Simulation summary

HSE06 predicts that O-site N (N_O) in YAlO3 (yttrium orthoaluminate) (space group Pnma) (8d: 0.21, 0.54, 0.71) (remark: further charges may be stable) has a photoluminescence linewidth at 300 K for recombination of a conduction-band electron with the defect in charge state 0 of 0.72 eV.
Boltzmann equation in r2SCAN+U predicts that Cu11V6O26 (space group P-1) has a κC/(κP + κC) at T = 300 K (r2SCAN+U phonon BTE) of 33.00 % and a mean relative phonon linewidth at 300 K (BTE, r2SCAN+U) of 3.90 %.
r²SCAN predicts that Ce2Fe17C3 (space group R-3m) has a Ce 5d PDOS at EF (states/eV/Ce atom) of 0.43, a Ce 4f PDOS at EF (states/eV/Ce atom) of 1.60, a Fe 3d PDOS at EF (states/eV/Fe atom) of 0.40 and a C 2p PDOS at EF (states/eV/C atom) of 0.47.
r2SCAN and HSE06 gives Gd3(BO3)2F3 (space group C2/c) a frequency of the strongest IR mode of 1295 1/cm, an IIR of the strongest band of 2565 km/mol, a total IR intensity of 9608 km/mol and a highest longitudinal-optic (LO) polar mode frequency of 1402 1/cm.
r²SCAN predicts that the (101) surface plane of Sc3CoIn2 (space group P4/mmm) (terminated by Sc over In) has an electron work function of 3.4 eV.
r²SCAN predicts that ErHPo (space group P-6m2) has a nearest-neighbour Er–H distance of 2.32 Å and a nearest-neighbour Er–Po distance of 3.17 Å.
r²SCAN gives SrS3 (strontium trisulfide) (space group P-42_1m) a mean atomic volume of 23 Å3/atom.
r2SCAN with HSE06 band edges predicts that Cd vacancy in Mg2CdO3 (space group P-3m1) has a photoluminescence linewidth at 300 K for recombination of a conduction-band electron with the defect in charge state -1 of 0.62 eV.